First-principles data

Rb3KCd2H8 (P-3m1) by r²SCAN → atomic volume 21 Å^3/atom
layered perovskite Sr2Nb2O7 (Cmc2_1, #36) by HSE06, of the electrons alone, at long wavelengths → double refraction 0.103, RI 2.017 [measured: refractive index = 2.16 (at 589 nm, middle principal value)]